Computed values

## La2Th3 (R-3m)
r2SCAN+rVV10 results
conventional cell volume (hexagonal axes, Z = 3): 493.5 Å³